NbO₆Rb₂Ta (space group Ima2) / hybrid DFT (HSE06) / calculated minimum direct band gap: 4.93 eV
F₆InSc (space group P3̄1c) / DFT-PBE / ρ: 3.73 g/cm³ / ΔE vs. competing phases: 18 meV/atom / cohesive energy of the solid: 4.89 eV/atom
CInMgZr (space group P6̄m2), O replacing C, 1 out of 8 / DFT (LDA) (remark: doubtful: the cell isn't fully relaxed) / substitution energy: -4.75 eV
BeGa₂O₄ (space group Fd3̄m) / DFT (r2SCAN) / net spin moment: 0.00 μB per atom
B₈Y₃Zr (space group P6/mmm) / DFT-PBEsol / v_t (polycrystal): 5.703 km s⁻¹ / θ_D^el: 829.3 K
ε-H₂Hf (space group I4/mmm) / DFT-PBEsol / elastic constant C13: 127.6 GPa / elastic constant C33: 181.1 GPa / elastic constant C44: 41.58 GPa / Voigt-Reuss-Hill Poisson ratio ν_VRH: 0.397 / longitudinal acoustic velocity (polycrystalline average): 4.150 km s⁻¹ / v_t (polycrystal): 1.714 km s⁻¹
H₇Mg₂Mn (space group Cmme) / hybrid DFT (HSE06) / calculated minimum direct band gap: 3.87 eV
CCl₂O₃RbTl₃ (space group Pm) / r²SCAN+rVV10 / ρ: 6.04 g/cm³ / ΔE vs. competing phases: 30 meV/atom / cohesive energy of the solid: 4.09 eV/atom